First-principles data

LaO4Pd3 (space group #223)
functional: r²SCAN
bulk modulus B0: 182 GPa

Cu2SSe2Zr (space group #12)
functional: r²SCAN
highest polar LO phonon frequency: 339 cm^-1

AuLaSSn (space group #166)
functional: HSE
computed Eg: 0.00 eV

NiTi2W (space group #225), +1.5% axial strain along [001] at fixed cross-section
functional: r²SCAN
lowest zone-centre optic mode frequency (negative when imaginary): 184.6 cm^-1

Hg2Rh3Sb (space group #164)
functional: r²SCAN
lowest zone-centre optic mode frequency (negative when imaginary): 38.55 cm^-1

Mo2ReSe4Te2 (space group #156)
functional: r²SCAN+rVV10
remark: doubtful
highest spin magnetic moment among all atomic sites: 0.913 μ_B

Ca2MgRhO6 (space group R-3)
functional: r²SCAN
formation energy: -2.22 eV atom⁻¹

Co2LaRu (space group #166)
functional: r²SCAN
elastic constant C11: 237 GPa
elastic constant C12: 98.6 GPa
elastic constant C13: 40.1 GPa
elastic constant C33: 169 GPa
elastic constant C44: 16.1 GPa
elastic constant C14: 9.1 GPa

Fe3Ni6PdPt2 (space group #25)
functional: MACE-MPA-0 (machine-learned potential)
lowest zone-centre optic mode frequency (negative when imaginary): 82.33 cm^-1

BaC4Mg3O12 (space group #155)
functional: r²SCAN
average Ba Bader charge: 1.65 e
average Mg Bader charge: 1.79 e
average C Bader charge: 2.38 e
average O Bader charge: -1.38 e

CrCd8Ge7P16 (space group I-4)
functional: r²SCANh
highest magnetic moment on any atom: 2.37 μ_B
saturation magnetic polarisation Js: 0.03 T

B6Fe3Tb4 (space group #12)
functional: r²SCAN
remark: metallic, and in good metals electrons carry most of the heat
B/G: 2.52
longitudinal sound velocity: 4.41 km/s
speed of sound (transverse waves): 2.25 km/s
mean acoustic wave velocity: 2.52 km/s
Debye characteristic temperature: 312 K
minimum lattice thermal conductivity: 0.86 W/(m·K)